DFT results

Compound  Symmetry  Case  Theory  Volume [Å³/atom]
Sn2ZrSe4  Pbam  -  r²SCAN+rVV10  28.5
Sr2GeO2S2  C2/m  -  MACE-MPA-0 (machine-learned potential)  18.7
Ga6RhSr2  P-3m1  -  r²SCAN  20.3
VTi2Si3  Amm2  under biaxial strain of +0.5% in the (010) plane  PBEsol  13.8
Fe4ZrHf  P-3m1  -  MACE-MPA-0 (machine-learned potential)  14.5
K2ZnSb(SH)S3  P-1  -  r²SCAN  24.8
Mo3NbSc2  R-3m  -  HSE06  18.5
VAgI4  C2/m  -  r²SCAN+U+rVV10  32.8